DFT results

Crystal, Space group, Case, Functional, Remark, Result
Fe3CoGa, R-3m, -, r²SCAN+rVV10, -, density 8.42 g/cc; E_hull (compound itself excluded from the hull) 39 meV per atom; cohesive energy 4.70 eV per atom; DOS(EF) 0.60 per eV per atom
Rb3CmO4, P2/c, -, r2SCAN, -, distance to the convex hull 0.0 meV per atom; cohesive energy 4.14 eV per atom; density 5.88 g/cc; net magnetic moment 5 μB per formula unit; energy of formation including the spin-orbit interaction -2.014 eV per atom
spinel cadmium aluminate, -, [110]–[001] shear strain: +4.5%, r2SCAN, without LO-TO splitting, maximum zone-center phonon frequency (no LO-TO splitting) 790 cm^-1
Ga2GeSe, I-42d, -, r2SCAN, -, distance to the convex hull 0.0 meV per atom; cohesive energy 3.37 eV per atom; density 5.09 g/cc